crystal; symmetry; theory; result
monoclinic scandium tantalum tin carbide Sc₂Ta₄Sn₃C₃; C2/c; DFT (r2SCAN); "mean Bader charge (Sc) 1.55 e; mean Bader charge (Ta) 1.36 e; mean Bader charge (Sn) -0.80 e; mean Bader charge (C) -2.05 e"
monoclinic lithium manganese tin sulfide Li₂MnSnS₄; Pc; DFT (r2SCAN); "mean Bader charge (Li) 0.89 e; mean Bader charge (Mn) 1.24 e; mean Bader charge (Sn) 1.62 e; mean Bader charge (S) -1.16 e"
GdSCl; P21/c; r2SCAN+rVV10; "mean Bader charge (Gd) 2.00 e; mean Bader charge (S) -1.24 e; mean Bader charge (Cl) -0.75 e"
Sc2Ni2Sn; Immm; DFT (r2SCAN); "mean Bader charge (Sc) 1.51 e; mean Bader charge (Ni) -1.09 e; mean Bader charge (Sn) -0.86 e"